Simulation summary

SbSBr (Pnma) | OFR2 | ΔE<sub>f</sub> -0.47 eV atom⁻¹
Ca2ZrF8 (I-42m) | r²SCAN | ΔE<sub>f</sub> -4.15 eV atom⁻¹
Ni<sub>2</sub>Rh<sub>3</sub>Ir<sub>2</sub> (P-1) | r²SCAN | ΔE<sub>f</sub> 0.01 eV atom⁻¹
Co<sub>4</sub>CuIn<sub>3</sub> (P3m1) | PBEsol | ΔE<sub>f</sub> 0.40 eV atom⁻¹
PuBr<sub>3</sub>F (P1) | r2SCAN+rVV10 | ΔE<sub>f</sub> -2.06 eV atom⁻¹
Tl<sub>2</sub>Hg<sub>4</sub>Zn<sub>3</sub>Sn<sub>3</sub>O<sub>16</sub> (P2) | r²SCAN | ΔE<sub>f</sub> -1.16 eV atom⁻¹
IrNi (Pm-3m) | LDA | ΔE<sub>f</sub> 0.15 eV atom⁻¹
Sc10Sn3Sb3 (P-62m) | r²SCAN | ΔE<sub>f</sub> -0.86 eV atom⁻¹
Pd<sub>4</sub>Au<sub>2</sub>Al (P1) | r²SCAN | ΔE<sub>f</sub> -0.38 eV atom⁻¹
TaW<sub>7</sub> (Immm) | PBEsol | ΔE<sub>f</sub> -0.05 eV atom⁻¹
Ti<sub>2</sub>NbRe (Fm-3m) | r²SCAN | ΔE<sub>f</sub> -0.13 eV atom⁻¹
Sr2FeH6 (Fm-3m) | r²SCAN | ΔE<sub>f</sub> -0.58 eV atom⁻¹
MoSi2-type Hf<sub>2</sub>Cu | PBE | ΔE<sub>f</sub> -0.16 eV atom⁻¹
Sn<sub>5</sub>Si (Cmc2<sub>1</sub>) | HSE06 | ΔE<sub>f</sub> 0.15 eV atom⁻¹
C<sub>20</sub>H<sub>17</sub>NO<sub>8</sub>S<sub>2</sub> (P1) | r2SCAN+rVV10 | ΔE<sub>f</sub> -0.23 eV atom⁻¹
Ca<sub>3</sub>SiN<sub>3</sub> (R-3) | PBEsol | ΔE<sub>f</sub> -1.21 eV atom⁻¹
RbI3O8 (P-4) | r2SCAN+rVV10 | ΔE<sub>f</sub> -0.59 eV atom⁻¹
Al<sub>2</sub>Se<sub>5</sub> (I4/m) | MS2 (remark: doubtful: it includes the strain energy of another functional's geometry) | ΔE<sub>f</sub> -0.64 eV atom⁻¹
Mg<sub>2</sub>Cu<sub>4</sub>Au<sub>3</sub> (C2/m) | r²SCAN | ΔE<sub>f</sub> -0.22 eV atom⁻¹
BePbSn<sub>2</sub>As<sub>4</sub> (I-4) | PBEsol | ΔE<sub>f</sub> 0.06 eV atom⁻¹
InGa3VSb5 (R3m) | PET-OMat-S (machine-learned potential) | ΔE<sub>f</sub> 0.03 eV atom⁻¹
Hf<sub>2</sub>Mn<sub>5</sub>AlB<sub>2</sub> (P4/mbm) | r²SCAN | ΔE<sub>f</sub> -0.37 eV atom⁻¹
LiAgHgSiSe<sub>3</sub>Te (P1) | r2SCAN+SOC | ΔE<sub>f</sub> -0.52 eV atom⁻¹
Mg<sub>2</sub>Pd<sub>3</sub>Zn (P4/mmm) | r2SCAN+SOC | ΔE<sub>f</sub> -0.67 eV atom⁻¹
RhPt2 (I41/amd) | r2SCAN+SOC (remark: doubtful: it includes the strain energy of another functional's geometry) | ΔE<sub>f</sub> -0.02 eV atom⁻¹
Hf<sub>0.233</sub>Ta<sub>0.767</sub>C (Fm-3m), disordered solid solution | r²SCAN | ΔE<sub>f</sub> -0.80 eV atom⁻¹
Mg<sub>8</sub>Pt<sub>4</sub>Pd<sub>2</sub>ZnCu (P2/m) | HSE06 | ΔE<sub>f</sub> -0.75 eV atom⁻¹
Sc<sub>5</sub>Sn<sub>3</sub> (P6<sub>3</sub>/mcm) | r2SCAN+rVV10, corrected for spin-orbit coupling | ΔE<sub>f</sub> -0.79 eV atom⁻¹
BaSb<sub>2</sub>B<sub>2</sub>O<sub>7</sub> (R32) | r²SCAN | ΔE<sub>f</sub> -2.27 eV atom⁻¹
Pt<sub>4</sub>Au (R-3m) | r²SCAN | ΔE<sub>f</sub> 0.03 eV atom⁻¹
Ba<sub>3</sub>Y<sub>2</sub>H<sub>2</sub>O<sub>5</sub> (Imm2) | r²SCAN | ΔE<sub>f</sub> -2.71 eV atom⁻¹
La<sub>4</sub>Rh<sub>4</sub>PbSi<sub>3</sub> (I4mm) | LDA (remark: doubtful: it includes the strain energy of another functional's geometry) | ΔE<sub>f</sub> -0.80 eV atom⁻¹